Calculated properties

triclinic Ba$_{2}$Ti$_{11}$O$_{24}$ [#1] by r²SCAN shifted to the HSE06 gap -> refractive index at 589 nm (at 43° from a) 2.20, refractive index at 589 nm (at 42° from b) 2.29, refractive index at 589 nm (at 6° from c) 2.34
trigonal Zr$_{3}$Ti$_{3}$Ge$_{2}$Si [#157] by r²SCAN+D3(BJ)-ATM -> density of states within about 0.4 eV of the Fermi level 0.638 states/eV per atom
ZrMnGa5 [P4/mmm] by r2SCAN -> bulk modulus 96 GPa
cubic LaInF$_{6}$ [#225] by r2SCAN (remark: has imaginary modes) -> highest polar longitudinal frequency 563 cm-1
Mo$_{3}$B$_{2}$(201) on top of TiNiSn(110) by r²SCAN+rVV10 (remark: this method failed a lab check: work of separation) -> work of separation 3.99 J/m²
rhombohedral HfTaC$_{2}$ [#166], neutral Hf vacancy defect, 28-atom host supercell, chemical potentials taken from the elemental phases by WC (remark: doubtful: it includes the strain energy of another functional's geometry) -> defect formation energy 6.49 eV
monoclinic LaAlSeS [#6] by PET-OMAD-S (machine-learned potential) -> shear modulus (Hill average) 30.45 GPa, Young's modulus (Hill average) 78.22 GPa, Poisson's ratio (Hill average) 0.284, longitudinal speed of sound in a polycrystal 4.512 km/s, transverse speed of sound in a polycrystal 2.477 km/s, elastic Debye temperature 288.4 K
monoclinic GdAgW$_{2}$O$_{8}$ [#12] by r2SCAN -> site moments (Gd) 6.87 μB
trigonal V$_{8}$Al$_{4}$C$_{3}$N [#164] by r2SCAN (remark: metallic, and in good metals electrons carry most of the heat) -> bulk over shear modulus 1.36, longitudinal sound speed 8.62 km/s, transverse sound speed 5.25 km/s, mean sound speed 5.80 km/s, Debye temperature 760 K, minimum lattice thermal conductivity 2.1 W/(m K)
MgSrZn2O4 [I-42m] by PBEsol -> lowest optical phonon at the zone centre (negative if imaginary) 120.0 cm⁻¹, mean electronic relative permittivity 4.442, long-wavelength refractive index (mean over directions) 2.108
LiCN [Cmcm] by r2SCAN -> bulk modulus 105 GPa
monoclinic Ba$_{3}$WO$_{6}$ [#14] by r2SCAN -> computed band gap 3.28 eV